Computed values

r2SCAN gives Sn4InNi2Au (space group P-3m1) (-1% biaxial strain in the (11-20) plane) a density of electronic states g(E) within roughly 0.2 eV on either side of the Fermi level of 0.389 states/eV per atom, a strain-induced change in total energy of 1.952 meV atom⁻¹ and an average in-plane stress (tensile positive) of -1.550 GPa.
revTPSS predicts that Zn2Ni3Ca (space group P6/mmm) (on the lattice of CaNi3Al2) has a density of electronic states g(E) within roughly 0.2 eV on either side of the Fermi level of 0.517 states/eV per atom and a max. atomic spin moment m_s of 0.000 Bohr magnetons.
LDA gives MgV3N (space group Pm-3m) (on the lattice of MgTi3N) a density of electronic states g(E) within roughly 0.2 eV on either side of the Fermi level of 1.737 states/eV per atom and a max. atomic spin moment m_s of 0.000 Bohr magnetons.
PBEsol gives the (100) surface of Y3GeTe2 (space group Immm) (8.4 Å film) a density of electronic states g(E) within roughly 0.2 eV on either side of the Fermi level of 0.504 states/eV per atom.
HISS gives Li2ZrY (space group Fm-3m) a density of electronic states g(E) within roughly 0.2 eV on either side of the Fermi level of 1.050 states/eV per atom and an average band velocity magnitude at E_F of 2.966 10⁵ m/s.
HSE06 gives Co4Fe3Ge (space group P4/mmm) a density of electronic states g(E) within roughly 0.2 eV on either side of the Fermi level of 0.131 states/eV per atom, a spin polarization P close to the Fermi level of 99.55 %, a modulus of rigidity (Hill average) of 109.6 GPa, a modulus of elasticity (Hill average) of 274.9 GPa, an elastic modulus C11 of 355.5 GPa and an elastic modulus C12 of 72.16 GPa.
PBEsol gives a (10-10)-oriented surface of InAuNi2 (space group P6mm) (5.8 Å film) (remark: doubtful) a density of electronic states g(E) within roughly 0.2 eV on either side of the Fermi level of 0.802 states/eV per atom.
PBEsol gives ZnAl5 (space group Cmmm) a density of electronic states g(E) within roughly 0.2 eV on either side of the Fermi level of 0.348 states/eV per atom.
PBEsol gives BiSn3Ni4Ba2 (space group P-4m2) a density of electronic states g(E) within roughly 0.2 eV on either side of the Fermi level of 0.691 states/eV per atom.
optB86b-vdW predicts that WPt3 (space group Pmmn) has a density of electronic states g(E) within roughly 0.2 eV on either side of the Fermi level of 0.624 states/eV per atom.
PBEsol gives CoTaVSi2 (space group I-4m2) (on the lattice of ZrTaCoSi2) a density of electronic states g(E) within roughly 0.2 eV on either side of the Fermi level of 0.910 states/eV per atom, a spin polarization P close to the Fermi level of 44.63 % and a max. atomic spin moment m_s of 1.911 Bohr magnetons.
EV93 gives Al3Pt2 (space group P-3m1) (-2% uniaxial strain along [11-20]) a density of electronic states g(E) within roughly 0.2 eV on either side of the Fermi level of 0.173 states/eV per atom.